First-principles data

[r²SCAN] SnAlAu4 (C2/m, monoclinic): energy above hull = 69 meV/atom, cohesive energy = 3.57 eV/atom, states at Fermi level = 0.27 per eV per atom, unenhanced Sommerfeld coefficient = 3.90 mJ/(mol K²), density = 13.99 g/cm³, formation energy with spin-orbit coupling = -0.149 eV/atom
[r²SCAN] Nb3S4 (P6_3/m, hexagonal): vibrational entropy (50 K) = 11.2 J/(mol K), vibrational entropy (100 K) = 44.8 J/(mol K), vibrational entropy (200 K) = 117.6 J/(mol K), vibrational entropy (298 K) = 175.0 J/(mol K), vibrational entropy (600 K) = 288.4 J/(mol K), vibrational entropy (1000 K) = 375.9 J/(mol K)
[PBEsol+DMFT] Fe2Sb3 (R-3c, rhombohedral): electronic heat capacity coefficient γ = 17.615 mJ/(mol K²)
[PBEsol+DMFT] AlNi4, thin film exposing the (001) face, roughly 7 Å in thickness, outermost Al sites occupied by Mo: electronic heat capacity coefficient γ = 15.325 mJ/(mol K²)
[PBEsol+DMFT] MnB4 (Pnnm, orthorhombic), (100) biaxial strain, ε = +1%: electronic heat capacity coefficient γ = 10.235 mJ/(mol K²)
[r²SCAN] Mg3RhAu (Cmcm): energy above hull = 46 meV/atom, cohesive energy = 3.27 eV/atom, states at Fermi level = 0.35 per eV per atom, unenhanced Sommerfeld coefficient = 4.20 mJ/(mol K²), density = 7.31 g/cm³, formation energy with spin-orbit coupling = -0.482 eV/atom
[r²SCAN] Al4Pt3Sr2Ge (P-4m2, tetragonal): energy above hull = 87 meV/atom, cohesive energy = 4.79 eV/atom, states at Fermi level = 0.49 per eV per atom, unenhanced Sommerfeld coefficient = 11.5 mJ/(mol K²), density = 7.81 g/cm³, formation energy with spin-orbit coupling = -0.884 eV/atom
[PBEsol+DMFT] NiZr2Si3 (Fmmm, orthorhombic): electronic heat capacity coefficient γ = 2.340 mJ/(mol K²)
[r²SCAN] γ-Cd8Ag5: energy above hull = 0.0 meV/atom, cohesive energy = 1.83 eV/atom, states at Fermi level = 0.14 per eV per atom, unenhanced Sommerfeld coefficient = 4.3 mJ/(mol K²), density = 9.51 g/cm³
[a learned potential, quasi-harmonic to first order, at constant pressure, without any electrons' part, on a structure that the potential relaxed and DFT didn't] Al3ScSe6 (P-31c, trigonal): heat capacity at constant pressure at 300 K by a learned potential = 227 J/(mol K)
[PBEsol+DMFT] Pt6Co5Mo (Immm, orthorhombic), at a pressure of 2 GPa: electronic heat capacity coefficient γ = 150.7 mJ/(mol K²)
[PBEsol+DMFT] AlW3Nb3Ti (R3, rhombohedral), ε_[11-20] = +0.75%, uniaxial: electronic heat capacity coefficient γ = 9.056 mJ/(mol K²)
[r2SCAN, harmonic] Al4Ru3Ni (Im-3m, cubic): ratio of the lowest phonon gap's upper edge to its lower (1 if there is no gap) by r2SCAN = 1, zero-point energy by r2SCAN = 46.1 meV per atom, vibrational entropy at 298 K by r2SCAN = 191.2 J/(mol K)
[r²SCAN] AlSr2O4 (I4/mmm, tetragonal): isochoric heat capacity (50 K) = 21.0 J/(mol K), isochoric heat capacity (100 K) = 63.0 J/(mol K), isochoric heat capacity (200 K) = 118.3 J/(mol K), isochoric heat capacity (298 K) = 143.5 J/(mol K), isochoric heat capacity (600 K) = 165.9 J/(mol K), isochoric heat capacity (1000 K) = 171.5 J/(mol K)
[PBEsol+DMFT] V4CoTiHf2Ge4 (Amm2, orthorhombic), at a pressure of 15 GPa: electronic heat capacity coefficient γ = 17.60 mJ/(mol K²)
[r²SCAN] Ga8Sr3 (Immm, orthorhombic): energy above hull = 3 meV/atom, cohesive energy = 3.10 eV/atom, states at Fermi level = 0.30 per eV per atom, unenhanced Sommerfeld coefficient = 7.8 mJ/(mol K²), density = 5.31 g/cm³
[r²SCAN] Sn4Rh2Sm (Pnma, orthorhombic) (remark: 4f levels left out): energy above hull = 0.0 meV/atom, states at Fermi level = 0.28 per eV per atom, unenhanced Sommerfeld coefficient = 4.69 mJ/(mol K²), density = 9.32 g/cm³, formation energy with spin-orbit coupling = -0.648 eV/atom
[r2SCAN+U] Suzuki-type CoLi6Cl8: vibrational entropy (50 K) = 30 J/(mol K), vibrational entropy (100 K) = 129 J/(mol K), vibrational entropy (200 K) = 316 J/(mol K), vibrational entropy (298 K) = 448 J/(mol K), vibrational entropy (600 K) = 700 J/(mol K), vibrational entropy (1000 K) = 890 J/(mol K)
[r2SCAN+U] CoInTeO6 (P312): isochoric heat capacity (50 K) = 16.2 J/(mol K), isochoric heat capacity (100 K) = 53.1 J/(mol K), isochoric heat capacity (200 K) = 117.0 J/(mol K), isochoric heat capacity (298 K) = 157.5 J/(mol K), isochoric heat capacity (600 K) = 203.4 J/(mol K), isochoric heat capacity (1000 K) = 216.0 J/(mol K)
[r²SCAN] A15 Ti3Sb: isochoric heat capacity (50 K) = 20.0 J/(mol K), isochoric heat capacity (100 K) = 58.0 J/(mol K), isochoric heat capacity (200 K) = 86.0 J/(mol K), isochoric heat capacity (298 K) = 93.2 J/(mol K), isochoric heat capacity (600 K) = 98.0 J/(mol K), isochoric heat capacity (1000 K) = 99.2 J/(mol K)
[r²SCAN] CaYO4B (Pnma, orthorhombic): isochoric heat capacity (50 K) = 14.7 J/(mol K), isochoric heat capacity (100 K) = 49.7 J/(mol K), isochoric heat capacity (200 K) = 96.6 J/(mol K), isochoric heat capacity (298 K) = 121.8 J/(mol K), isochoric heat capacity (600 K) = 154.0 J/(mol K), isochoric heat capacity (1000 K) = 165.9 J/(mol K)
[PET-OMAD-S (machine-learned potential)] Mo3V (Fm-3m, cubic): mean linear thermal expansion coefficient at 300 K = 5.198 10⁻⁶/K, mean Grüneisen parameter at 300 K = 1.449, heat capacity at constant pressure at 300 K = 92.28 J/(mol K), entropy at 298.15 K = 108.12 J/(mol K)
[r²SCAN] MoHf2B2 (P4/mbm, tetragonal): energy above hull = 28 meV/atom, cohesive energy = 6.81 eV/atom, states at Fermi level = 0.45 per eV per atom, unenhanced Sommerfeld coefficient = 5.35 mJ/(mol K²), density = 11.84 g/cm³, formation energy with spin-orbit coupling = -0.668 eV/atom
[PBEsol+DMFT] SnNiP (F-43m, cubic): electronic heat capacity coefficient γ = 5.172 mJ/(mol K²)
[r²SCAN] TiPdCu (I4mm): energy above hull = 13 meV/atom, cohesive energy = 4.67 eV/atom, states at Fermi level = 0.52 per eV per atom, unenhanced Sommerfeld coefficient = 3.69 mJ/(mol K²), density = 8.49 g/cm³
[PBEsol+DMFT] NbZrSi2As2 (P4mm, tetragonal): electronic heat capacity coefficient γ = 3.426 mJ/(mol K²)
[PBEsol+DMFT] Mo2STe3 (P3m1, trigonal), (0001) biaxial strain, ε = +1%: electronic heat capacity coefficient γ = 1.302 mJ/(mol K²)
[PBEsol+DMFT] Sr2Ti2As2OF2 (I4/mmm): electronic heat capacity coefficient γ = 11.421 mJ/(mol K²)
[PBEsol+DMFT] TlPd5 (Cmmm, orthorhombic): electronic heat capacity coefficient γ = 10.896 mJ/(mol K²)
[r²SCAN] Ga3Zn4Mg2 (P-1, triclinic): energy above hull = 59 meV/atom, cohesive energy = 2.03 eV/atom, states at Fermi level = 0.27 per eV per atom, unenhanced Sommerfeld coefficient = 5.67 mJ/(mol K²), density = 5.70 g/cm³
[r²SCAN] Cu15Si4 (I-43d): energy above hull = 2 meV/atom, cohesive energy = 4.14 eV/atom, states at Fermi level = 0.20 per eV per atom, unenhanced Sommerfeld coefficient = 8.7 mJ/(mol K²), density = 7.97 g/cm³; vs lab value: density 7.78 g/cm³ (cubic)
[PBEsol+DMFT] Nb6C2ON3 (Cm, monoclinic), (001) biaxial strain, ε = -1.2%: electronic heat capacity coefficient γ = 4.92 mJ/(mol K²)